Computed values

According to DFT-r2SCAN, Li1 O1 Rb1 (Pnma, #62) has a mean atoms-in-molecules (AIM) charge on Rb of 0.77 e, a mean atoms-in-molecules (AIM) charge on Li of 0.86 e and a mean atoms-in-molecules (AIM) charge on O of -1.64 e.
According to DFT-r2SCAN, ordered Sc0.4Ga0.6N (Pmn21, #31) has a theoretical E_g^dir of 1.59 eV.
At the DD-RSH-CAM level, a vacant tellurium site in Sc2 Te3 (Fddd, #70) (Wyckoff site 32h, x = 0.12, y = 0.37, z = 0.54) (remark: further charges may be stable) shows a charge-state transition level (2+/1+) referenced to the VBM of 0.64 eV, a charge-state transition level (2+/1+) under the CBM of 0.04 eV, a charge-state transition level (1+/0) referenced to the VBM of 0.68 eV and a charge-state transition level (1+/0) under the CBM of 0.00 eV.
According to DFT-r2SCAN, Ag2 Ca3 In9 (Immm, #71) has a Ca-3d N(E_F) per eV per Ca atom of 0.24, an Ag-4d N(E_F) per eV per Ag atom of 0.037, an In-5s N(E_F) per eV per In atom of 0.050 and an In-5p N(E_F) per eV per In atom of 0.19.
At the DFT-PBEsol level, Nb1 Ti1 Zn2 (P4/mmm, #123) (uniaxial strain ∥ [100]: -1%) shows a minimum optical phonon frequency ω_min at the Γ point (imaginary modes negative) of 152.5 cm-1.
At the r²SCAN+rVV10 level, F2 O6 Pd1 S2 (P-3, #147) shows an exfoliation energy of 12.1 meV/Å^2, a layer exfoliation energy (ΔE_exf) of 24 meV atom⁻¹, a single-layer ionization energy (IE) of 7.30 eV and an E_vac − E_CBM (monolayer) of 5.36 eV.
According to DFT-r2SCAN, SrAg2Sn2 (I4/mmm) has a formation energy from the elements of -0.38 eV/atom.
At the DFT-r2SCAN level, ordered Cr3Ga0.5Al0.5 (Pm-3, #200) shows a Fermi-level density of states of 0.38 per eV per atom.
According to DFT-r2SCAN, Sc2ZrSnC (P4/mmm) has an absorption cross section per unit volume of a small sphere in water from 400 to 700 nm of 12 μm²/μm³ and an absorption cross section per unit volume of a small sphere in water from 700 to 1350 nm of 4.4 μm²/μm³.
At the DFT-r2SCAN level, La1 Na3 Se3 (R-3, #148) shows a photon energy at which the absorption coefficient reaches 10 μm⁻¹ of 3.532 eV, an optical reflectivity at a wavelength of 589 nm of 15.88 %, a n(589 nm) of 2.325, an extinction coefficient κ (λ = 589 nm) of 0.000, a n(193 nm) of 1.937 and an extinction coefficient κ (λ = 193 nm) of 1.594.
At the PET-OMat-S (machine-learned potential) level, Sn2GePb5 (Pm) shows a V/N of 39.2 Å³ per atom.
At the DFT-PBEsol level, YInO3 (Pnma) (+1.5% biaxial strain in the (001) plane) shows a minimum optical phonon frequency ω_min at the Γ point (imaginary modes negative) of 53.87 cm-1.
According to DFT-r2SCAN, Ga1 O1 Sc2 Zr1 (P4/mmm, #123) has an interband imaginary permittivity ε″ at 0.5 eV of 32, an interband imaginary permittivity ε″ at 0.75 eV of 24, an interband imaginary permittivity ε″ at 1 eV of 21, an interband imaginary permittivity ε″ at 1.25 eV of 20, an interband imaginary permittivity ε″ at 1.5 eV of 16 and an interband imaginary permittivity ε″ at 2 eV of 25.
According to DFT-r2SCAN, La6 Si1 Zn5 (Cmmm, #65) has a formation energy from the elements of -0.39 eV/atom.
At the DFT-r2SCAN level, Au1 Pd1 Rh1 Sn1 (F-43m, #216) shows a n(Sn 5s) per atom summed over filled states of 1.4, a Sn 5s-band center vs. E_F (occupied states) of -8.40 eV, a n(Sn 5p) per atom summed over filled states of 2.6 and a Sn 5p-band center vs. E_F (occupied states) of -4.28 eV.
At the r²SCAN with HSE06 band edges level, a magnesium dopant on an aluminum site in Ag1 Al2 Cu1 S4 (I-42m, #121) shows a charge-state transition level (0/1-) referenced to the VBM of 0.25 eV and a charge-state transition level (0/1-) under the CBM of 2.33 eV.
According to derived from HSE06, and from the study of self-trapping (r²SCAN, with the carrier's self-interaction removed), with any spin-orbit correction, Na2CdSiS4 (I-42m) has a theoretical separation of the self-trapped hole level from the CBM (any SOC correction included in the gap) of 2.25 eV.
At the r²SCAN+rVV10 level, ordered In1.5Al0.5Cl3 (Cmc21, #36) shows a magnetization M of 0.00 μ_B/atom.
At the DFT-HSE06 level, a hafnium dopant on a zirconium site adjacent to a magnesium dopant on a zirconium site in monoclinic ZrO2 shows an E_b (positive if bound) for Hf_Zr⁰ + Mg_Zr⁰ -> (Hf_Zr-Mg_Zr)⁰ of 0.00 eV and an E_b (positive if bound) for Hf_Zr⁰ + Mg_Zr²⁻ -> (Hf_Zr-Mg_Zr)²⁻ of 0.03 eV.
At the DFT-r2SCAN level, Sc2CuSb (Amm2) shows a local magnetic moment on Cu of 0.04 μ_B.
At the MACE-MPA-0 (machine-learned potential) level, In1 O1 Te2 Y1 (P4/nmm, #129) shows a formation energy from the elements of -1.63 eV/atom.
At the DFT-r2SCAN level, As1 Zn1 Zr2 (P21/m, #11) shows a shear modulus of 76.9 GPa, a Young modulus of 193 GPa, a Poisson ratio (ν) of 0.25, a volumetric mass density of 7.22 g cm⁻³, a modulus of hydrostatic compression of 129 GPa and a universal elastic anisotropy (A_U) of 0.68.
At the DFT-PBEsol level, Rb2K2HgP2 (R-3m) shows a harmonic mean of the directional hole effective masses of 1.876 m₀, a G_Hill of 8.29 GPa, an aggregate Young's modulus Y (VRH) of 21.32 GPa, a C11 of 29.18 GPa and a C12 of 11.15 GPa.
At the HSE06 with spin–orbit coupling level, hole transport in Ba5 Sn3 (I4/mcm, #140) shows a (PF/τ)_max (300 K) of 5.4 ×10¹⁰ W/(m K² s), a (PF/τ)_max (600 K) of 9.8 ×10¹⁰ W/(m K² s) and a (PF/τ)_max (900 K) of 7.5 ×10¹⁰ W/(m K² s).
According to DFT-r2SCAN, Au3 Ca8 Pd3 Zn2 (Fmm2, #42) has a volumetric mass density of 5.698 g cm⁻³, a mean nearest-neighbour distance of 2.868 Å, a unit-cell parameter a of 8.197 Å, a lattice constant b of 8.822 Å, a c lattice constant of 21.95 Å and an average distance between Au and its 2 nearest neighbours of 2.746 Å.
According to DFT-r2SCAN, Ca4 N2 Sn3 Sr3 (Cmmm, #65) has a Fermi-level density of states of 0.14 per eV per atom.
According to r²SCAN+U, NASICON-type MnTi4(PO4)6 (T = 300 K) has a wavenumber below which vibrational modes carry 50% of the heat current of 75 cm-1 and a wavenumber below which vibrational modes carry 90% of the heat current of 322 cm-1.
At the DFT-r2SCAN level, Pd2 Sc2 Si1 (C2/c, #15) shows a formation energy from the elements of -0.92 eV/atom.
According to r²SCAN+rVV10, Cs2 Cu2 S4 U1 (C2/m, #12) has a n(Cs 5p) per atom summed over filled states of 5.9, a barycentre of the filled part of the Cs 5p band referenced to the valence band edge E_v of -9.70 eV, a n(Cu 3d) per atom summed over filled states of 9.7, a barycentre of the filled part of the Cu 3d band referenced to the valence band edge E_v of -2.54 eV, a n(U 6d) per atom summed over filled states of 2.5 and a n(U 5f) per atom summed over filled states of 2.9.
At the DD-RSH-CAM level, O3 Ti1 Zn1 (Cmc21, #36) (uniaxial strain ∥ [010]: +3%) shows a theoretical energy band gap of 5.05 eV. In experiments on unstrained O3 Ti1 Zn1 (R-3), the band gap is 3.1 eV.
At the DFT-r2SCAN level, Ca1 Co2 Si2 (I4/mmm, #139) ((001) biaxial strain, ε = -1.2%) shows a minimum optical phonon frequency ω_min at the Γ point (imaginary modes negative) of 220.8 cm-1.
According to DFT-r2SCAN, PdZn2Al6 (Immm) has a reflectance trough wavelength of 720 nm and a reflectance at the dip of 39 %.